DFT results

[r2SCAN] MgMoCo (P4mm): density = 6.13 g/cc, formation energy ΔEcp relative to the most competing phases = 82 meV per atom, cohesive energy = 3.94 eV/atom, D(EF) = 0.53 per eV per atom
[r2SCAN] PdTi5Te10 (Cm): density = 6.16 g/cc, cohesive energy = 3.90 eV/atom, D(EF) = 0.351 per eV per atom
[r2SCAN] CaNbF6 (C2/m): density = 2.72 g/cc
[r2SCAN+rVV10] amorphous Zr60Sr40 oxide (remark: a learned potential made the glass): density = 4.97 g/cc
[r2SCAN] Nb3PbC2S2 (R-3m): density = 7.40 g/cc, formation energy ΔEcp relative to the most competing phases = 37 meV per atom, cohesive energy = 6.21 eV/atom, D(EF) = 0.43 per eV per atom
[r2SCAN] HfNb2C2 (Immm): density = 9.28 g/cc, formation energy ΔEcp relative to the most competing phases = 45 meV per atom, cohesive energy = 7.63 eV/atom, D(EF) = 0.27 per eV per atom
[r2SCAN] Mn2Fe21B6 (Fm-3m): density = 7.35 g/cc
[r2SCAN] Ti6Ni7Al16 (Fm-3m): density = 4.65 g/cc, formation energy ΔEcp relative to the most competing phases = -29 meV per atom, cohesive energy = 4.68 eV/atom, D(EF) = 0.35 per eV per atom
[r2SCAN+rVV10] amorphous 77HfO2–23TiO2 (mol%) (remark: a learned potential made the glass): density = 8.390 g/cc, elastic modulus = 146.527 GPa, mean cation coordination number = 6.310, mean bond distance = 2.077 Å, formation energy per atom (E_form) = -3.638 eV/atom
[r2SCAN] Ir12Ga12Ge16H (R-3m), no spin: density = 10.73 g/cc, cohesive energy = 4.86 eV/atom, D(EF) = 0.233 per eV per atom
[r2SCAN] BaCrPdAs2 (I-4m2): density = 6.57 g/cc
[r2SCAN] HfNb2 (P-62m): density = 10.26 g/cc, ⟨dNN⟩ = 2.935 Å, a = 5.143 Å, c lattice constant = 5.149 Å, ⟨d⟩ from the Nb site to its 12 NNs = 3.029 Å
[r2SCAN] Ba2CrRuO6 (P-6m2): density = 6.51 g/cc, formation energy ΔEcp relative to the most competing phases = 15 meV per atom, cohesive energy = 5.49 eV/atom
[r2SCAN] Ti7Ni6 (R-3m): density = 6.50 g/cc, formation energy ΔEcp relative to the most competing phases = 23 meV per atom, cohesive energy = 5.02 eV/atom, D(EF) = 1.02 per eV per atom
[r2SCAN] TlTaS3 (Pnma): density = 6.74 g/cc, formation energy ΔEcp relative to the most competing phases = -27 meV per atom, cohesive energy = 4.72 eV/atom
[r2SCAN+D3(BJ)] CaAsS3 (R-3): density = 2.838 g/cc, ⟨dNN⟩ = 2.296 Å, a = 6.595 Å, c lattice constant = 19.68 Å, ⟨d⟩ from the As site to its 4 NNs = 2.222 Å